First-principles data

* Rb2SrSnO4 (space group I-4), 119Sn Mössbauer spectrum: DFT-r2SCAN chemical isomer shift of tin relative to SnO2 or CaSnO3 0.58 mm/s, quadrupole splitting (QS) at the Sn site -0.60 mm/s, principal EFG component Vzz at the Sn site 7.19 ×10²¹ V/m², asymmetry parameter η of the Sn EFG tensor 0.00
* BaSr2PbBr8 (space group Pmmm): r²SCAN+rVV10 electron DOS effective mass 1.8 m_e, 300 K effective density of conduction-band states NC 6.3e+19 cm⁻³, energy offset of the second conduction band from the first 0.19 eV, hole effective mass 1.0 m_e, hole DOS effective mass 3.3 m_e, VB effective density of states at room temperature 1.5e+20 cm⁻³
* hexagonal DyCuSi (10-13) (space group P63/mmc): DFT-r2SCAN surface energy per unit area 1.54 J/m²
* hexagonal K3LiOs2O9 (space group P63/mmc): DFT-r2SCAN volume per atom 13.5 Å³/atom
* rhombohedral TmOCl (space group R-3m): r²SCAN+rVV10 shifted to the HSE06 gap n(E ⊥ c) at 589 nm 1.88, c-axis refractive index at 589 nm 1.86
* ScZrGe (space group P4/nmm): DFT-r2SCAN magnitude of e²qQ/h at the Zr site 14.5 MHz, frequency of the uppermost Zr NQR line 4.35 MHz, principal EFG component Vzz at the Ge site -2.71 ×10²¹ V/m², asymmetry parameter η of the Ge EFG tensor 0.00, magnitude of e²qQ/h at the Ge site 12.8 MHz, frequency of the uppermost Ge NQR line 2.14 MHz
* orthorhombic beryllium silicon nitride, lithium dopant on a beryllium site: DFT-HSE06 (remark: further charges may be stable) (0/1−) level relative to the valence band maximum 0.83 eV, (0/1−) level's depth below the conduction band minimum 5.67 eV
* interface between Na (110) and W-terminated tungsten carbide-structured WC (0001): r²SCAN+rVV10 interface separation energy 1.44 J/m², min(W_sep, 2γ_metal) 0.526 J/m², contact angle 0 deg, equilibrium interfacial distance d0 2.87 Å
* olivine-type CaYGaO4 (space group Pnma): DFT-r2SCAN energy above the ground-state hull 0.0 meV/atom, E_coh 6.02 eV/atom, ρ 4.43 g/cm^3
* tetragonal InAlN2 (space group I-42d): DFT-r2SCAN (remark: signs depend on the cell's orientation) piezoelectric stress constant (e14) 0.59 C/m², piezoelectric stress constant (e36) 0.63 C/m²
* orthorhombic CsFe2S3 (space group Cmcm), at 300 K: r²SCAN+rVV10 κL along a 1.0 W/m-K, lattice thermal conductivity along the b axis 0.72 W/m-K, c-axis phonon thermal conductivity kph 4.8 W/m-K
* monoclinic KAsSe2 (space group Cc): r²SCAN+rVV10 band-gap shift per unit pressure -77.7 meV/GPa, computed volumetric deformation potential of the energy gap 1.09 eV, bulk modulus under hydrostatic loading 14.1 GPa
* monoclinic Zn7S5Se2 (space group C2/m): DFT-HSE06 (remark: doubtful: it includes the strain energy of another functional's geometry) ΔEf -0.61 eV/atom
* cubic ScZrRuCo (space group F-43m), on the lattice of ScZrRuIr: WC density of states within about 0.2 eV of the Fermi energy 0.458 states/eV per atom, near-EF spin polarization 31.10 %, max. atomic spin moment ms 0.398 Bohr magnetons
* D0a Cu3Al, dilute solid solution of bismuth: DFT-r2SCAN (remark: it replaces Al) E_sol at the solubility limit 1.85 eV, volume change 14.4 Å³ per solute atom
* hilgardite-1A (Ca2B5O9Cl·H2O) (space group P1): DFT-r2SCAN ΔEf -2.58 eV/atom
* rhombohedral MnSnF6 (space group R-3): r²SCAN+U Curie–Weiss θ -16 K
* cubic Ca6Zn2N (space group Fm-3m): DFT-r2SCAN density of states at the Fermi level 0.60 per eV per atom
* monoclinic Hf2TiNi2Pd2As4 (space group Pm): DFT-r2SCAN NN Ni–As separation 2.32 Å, NN Pd–As separation 2.52 Å, NN Ti–As separation 2.63 Å, NN Hf–As separation 2.65 Å
* orthorhombic Y5In2Bi2 (space group Cmce): r²SCAN+rVV10 resistivity–mean free path product along the worst axis 125 ×10⁻¹⁶ Ω m², transport spin polarization Pt 83 %
* orthorhombic Na2AgAs (space group Cmcm): r²SCAN + SOC valence-band spin splitting 0.00 meV, spin-splitting parameter α of the valence band 0.00 eV Å, spin-orbit-induced spin splitting in the conduction band 0.00 meV, k-linear conduction-band spin-splitting coefficient 0.00 eV Å
* tetragonal Ti3AuIn2 (space group P4/mmm): DFT-r2SCAN imaginary part of the interband dielectric function at 0.5 eV 32, imaginary part of the interband dielectric function at 0.75 eV 35, imaginary part of the interband dielectric function at 1 eV 36, imaginary part of the interband dielectric function at 1.25 eV 29, imaginary part of the interband dielectric function at 1.5 eV 24, imaginary part of the interband dielectric function at 2 eV 15
* tetragonal V4SbSe8 (space group I-4m2): DFT-r2SCAN Bader volume averaged over V sites 10.8 Å³, Bader volume averaged over Sb sites 26.0 Å³, Bader volume averaged over Se sites 28.7 Å³
* ErZnAsO (space group P4/nmm): DFT-r2SCAN ΔEf -2.06 eV/atom
* Sr2CeMgS5 (space group Cmc21): DFT-r2SCAN m*h,∥c 1.4 m_e, hole effective mass along [010] 1.7 m_e, hole mass along the a-axis 2.3 m_e
* orthorhombic TaW3Mo8 (space group Immm): DFT-r2SCAN imaginary part of the interband dielectric function at 3 eV 25, imaginary part of the interband dielectric function at 5 eV 24
* Na2Mn(SO4)2 (space group C2/c): r²SCAN+U highest spin moment in any atom-centred sphere 4.28 Bohr magnetons
* orthorhombic Ca2Pd2Pt (space group Immm): DFT-r2SCAN imaginary part of the interband dielectric function at 0.5 eV 56, imaginary part of the interband dielectric function at 0.75 eV 38, imaginary part of the interband dielectric function at 1 eV 24, imaginary part of the interband dielectric function at 1.25 eV 23, imaginary part of the interband dielectric function at 1.5 eV 15, imaginary part of the interband dielectric function at 2 eV 11
* monoclinic aluminium vanadate (space group C2/m), hole carriers: HSE06 + SOC Seebeck coefficient α for a doping density of 1e+18/cm³ at 900 K 870 μV/K, Seebeck coefficient α for a doping density of 1e+19/cm³ at 900 K 672 μV/K, Seebeck coefficient α for a doping density of 1e+20/cm³ at 900 K 474 μV/K, Seebeck coefficient α for a doping density of 1e+21/cm³ at 900 K 276 μV/K
* tetragonal Hf2Ir5GaB2 (space group P4/mbm): DFT-r2SCAN Hf 5d orbital occupancy per atom 2.9, centroid of the occupied Hf 5d PDOS (EF = 0) -4.25 eV, Ir 5d orbital occupancy per atom 7.9, centroid of the occupied Ir 5d PDOS (EF = 0) -4.11 eV, Ga 4s orbital occupancy per atom 1.1, centroid of the occupied Ga 4s PDOS (EF = 0) -8.37 eV
* D019 WCo3 (space group P63/mmc): DFT-r2SCAN elastic compliance sum S11 + S12 at 0 K 1.77 1/TPa, elastic compliance S13 at 0 K -0.45 1/TPa, elastic compliance S33 at 0 K 2.36 1/TPa
* monoclinic SrCa2LaS4 (space group P2/m): DFT-r2SCAN bulk modulus K 64 GPa